First-principles data

compound & space group & case & theory & result \\
\hline
Sr₂CuO₂Cl & R3̄m, No. 166 & - & r2SCAN meta-GGA & rms displacement of Cl along c at 298 K 0.109 Å; 298 K rms displacement ⟨u_⊥c²⟩^(1/2) of chlorine atoms 0.126 Å \\
La₄AlSn₈ & Pmm2, No. 25 & - & r2SCAN meta-GGA & plasma frequency 2.74 eV; rms Fermi velocity ⟨v_F²⟩^(1/2) 5.29 ×10⁵ m/s; product of resistivity and mean free path 37.8 ×10⁻¹⁶ Ω m²; smallest intraband plasma frequency 1.08 eV; maximum plasma frequency 3.49 eV; ρ0λ along the best axis 23.0 ×10⁻¹⁶ Ω m² \\
MgRuRhGe & F4̄3m, No. 216 & - & r2SCAN meta-GGA & 4d-projected local density of states at the Fermi level per eV per ruthenium atom 0.54; 4d-projected local density of states at the Fermi level per eV per rhodium atom 0.23; 4s-projected local density of states at the Fermi level per eV per germanium atom 0.025; 4p-projected local density of states at the Fermi level per eV per germanium atom 0.15 \\
Mg4CdS5 & I-4m2 & at 300 K & r2SCAN meta-GGA & median free path of the heat carriers 38 nm; median vg of heat-carrying phonons 2.7 km s⁻¹; median τ of heat-carrying phonons 15 ps \\